Calculated properties

With r2SCAN+U, we obtain for Li5UO5 [C2/m, no. 12] a largest sphere-integrated spin magnetisation of 0.87 μB.
Calculations on NpOAt [P4/nmm] with r2SCAN+rVV10 shifted to the HSE06 gap yield a real part of the refractive index at 589 nm with the electric field perpendicular to c of 2.51 and a refractive index nc at 589 nm of 2.34.